RuB2 on AlN(000-1) was studied in DFT (r2SCAN), where its interfacial energy equals 2.62 J m-2.
hexagonal Ba₃Mn₂O₉Zr [P6₃/mmc, #194] was studied in r²SCAN+U, where its u_rms of Ba along c at 298 K equals 0.084 Å, its root mean square atomic displacement (Ba, ⊥ c, 298 K) equals 0.074 Å, its u_rms of Mn along c at 298 K equals 0.053 Å, its root mean square atomic displacement (Mn, ⊥ c, 298 K) equals 0.054 Å, its u_rms of Zr along c at 298 K equals 0.053 Å and its root mean square atomic displacement (Zr, ⊥ c, 298 K) equals 0.056 Å.
Within hybrid DFT (HSE06), a neutral Ta monovacancy (site 1 of 3) in trigonal C₂N₄Ta₃W₃ [P3m1, #156] (48-atom cell, from the pure elements) (remark: doubtful: it includes the strain energy of another functional's geometry) is found to have a formation energy of 3.63 eV.
Within r²SCAN+DMFT at 600 K with U = 7.3 eV, J = 0.88 eV and a fixed double counting, orthorhombic CoMnP₂ [Pmn2₁, #31] (u: 7.3, j: 0.88, double counting: fixed, bands: r2scan, kelvin: 600) is found to have a minimum of the magnetic-ion character at the VBM and at the CBM (DMFT, 0 if gapless or if the gap is set by a wide band) of 0.00 %.